crystal & space group & case & method & remark & Seebeck coefficient at 300 K and a carrier concentration of 1e+18 cm⁻³ [μV K⁻¹] & Seebeck coefficient at 300 K and a carrier concentration of 1e+19 cm⁻³ [μV K⁻¹] & Seebeck coefficient at 300 K and a carrier concentration of 1e+20 cm⁻³ [μV K⁻¹] & Seebeck coefficient at 300 K and a carrier concentration of 1e+21 cm⁻³ [μV K⁻¹] \\
\hline
monoclinic Ag₂ZnSiO₄ & #7 & holes & HSE06 with spin–orbit coupling & - & 756 & 558 & 361 & 172 \\
rhombohedral potassium hexafluorophosphate & #148 & holes & HSE06 with spin–orbit coupling & The holes are so heavy that they may hop rather than move in bands, which the calculation assumes & 747 & 548 & 352 & 166 \\